DFT results

ordered Cd$_{0.5}$Hg$_{0.5}$Te (I-42d, tetragonal) by DFT (PBEsol) -> cell volume (16 atoms) 549.3 Å³
BaAl$_{2}$HfO$_{6}$ (P4/mmm, tetragonal) by DFT (PBE) -> conventional cell volume (Z = 1) 107.2 Å³
RbLiSe (P4/nmm) by DFT-LDA -> unit cell volume (6 atoms) 146.9 Å³, volume per atom 24.48 Å³
Cu2InGaTe2Se2 (Fmm2) by r2SCAN+rVV10 -> conventional cell volume 816.0 Å³, number of formula units Z 4, volume per atom 25.50 Å³
Y4Ni2AlGa (P4/mmm) by DFT (PBEsol) -> cell volume 163.7 Å³, number of atoms in the cell 8, volume per atom 20.46 Å³
L10 AuCu (P4/mmm) by PET-OMAD-S (machine-learned potential) -> unit cell volume (Z = 1) 28.37 Å³, volume per atom 14.18 Å³
PdTe2 (P-3m1) by r2SCAN+rVV10 -> cell volume V 73.38 Å³, number of formula units Z 1, volume per atom 24.46 Å³
La$_{2}$GdAl$_{3}$Te$_{6}$ (P1, triclinic) by DFT (PBEsol) -> unit cell volume (Z = 1) 328.6 Å³, volume per atom 27.38 Å³
Hf4PbSe8Te2 (P3m1) by r2SCAN+rVV10 -> unit cell volume (15 atoms) 404.2 Å³
PbFCl-type LaOI (P4/nmm, tetragonal) by DFT (r2SCAN) -> unit cell volume 165.6 Å³, number of atoms in the cell 6
PdInSn (F-43m, cubic) by hybrid DFT (HSE06) -> volume of the conventional unit cell 265.6 Å³, number of atoms in the cell 12, volume per atom 22.13 Å³
Pb$_{3}$SeTe$_{2}$ (P-3m1, trigonal) by PET-OMat-S (machine-learned potential) -> cell volume V 201.3 Å³, number of atoms in the cell 6
ScAgAlSn (Pmmm, orthorhombic) by hybrid DFT (HSE06) -> unit-cell volume (Z = 1) 78.17 Å³
MgCdSnGeO$_{6}$ (R3, rhombohedral) by SevenNet-0 (machine-learned potential) -> cell volume (hexagonal axes) 341.5 Å³, number of formula units Z 3, volume per atom 11.38 Å³
Ge$_{3}$PbC$_{4}$ (P3m1, trigonal) by PBE+D3(BJ) -> volume of the unit cell (Z = 1) 128.7 Å³
Sc$_{3}$Hf$_{2}$ZrIr$_{6}$ (C2/m, monoclinic) by HISS -> volume of the conventional unit cell 405.8 Å³, number of atoms in the cell 24